magnesium zinc oxide Mg3Zn2O5 in R-3m by DFT-PBEsol => polarization-averaged long-wavelength refractive index 1.960, optical birefringence (extraordinary minus ordinary) -0.021